Simulation summary

Ca2BiSbO6 in C2/m, at the lattice parameters of Ca2InSbO6
functional: HSE06
remark: without LO-TO splitting
highest Γ-point phonon frequency: 794 1/cm